Q: What does Meep, on r2SCAN+U with the gap of HSE06 give for Mg₃Ga₂Se₆ (R3)?
A: The WGP extinction ratio at 365 nm is 3.3 dB and the WGP transmittance at 365 nm is 90 %.

Task: estimate the Meep, on r2SCAN result for YRh₂In (Fm3̄m).
Answer: WGP extinction ratio at 365 nm 28.2 dB and WGP transmittance at 365 nm 66 %

Task: estimate the Meep, on r2SCAN result for BaAu₂Bi₂ (P2₁/m).
Answer: WGP extinction ratio at 365 nm 26.0 dB and WGP transmittance at 365 nm 66 %